Cd4HgSeTe4 (I-4), +1.2% [110] uniaxial strain by DFT-PBEsol → computed energy gap 0.27 eV
barium strontium bismuth oxide BaSr2BiO6 (P2_1/c) by DFT-HSE06 → computed energy gap 0.12 eV
barium iridium germanide BaIr2Ge2 (I4/mmm) by DFT-HSE06 → computed energy gap 0.00 eV
dicesium mercury tetrabromide (Pnma) by DFT-HSE06 → computed energy gap 3.58 eV
Zr3TaN4 (Pmm2) by DFT-HSE06 → computed energy gap 0.00 eV
ScNbMoGa intermetallic (P4mm), +1% isotropic strain within the (110) plane by DFT (LDA) → computed energy gap 0.00 eV
sodium yttrium uranium telluride Na2YUTe4 (P2/m) by DFT-HSE06 → computed energy gap 0.76 eV
Eu2Zn7Al intermetallic (P-4m2), uniaxial strain ∥ [110]: +2%, transverse dimensions constant by DFT-HSE06 → computed energy gap 0.00 eV